Calculated properties

- Ti2SrBaO6 (space group #25): r²SCAN cell volume V 124.4 Å³, number of atoms in the cell 10
- MnCoNi6 (space group C2/m): MEAM (force field) cell volume V 178.4 Å³, number of formula units Z 2, volume per atom 11.15 Å³
- PbSnNb6 (space group #200): r²SCAN cell volume V 151.1 Å³, number of formula units Z 1
- Zn2Cd6Se5Te3 (space group #156): Stillinger-Weber (force field) cell volume V 456.1 Å³, number of formula units Z 1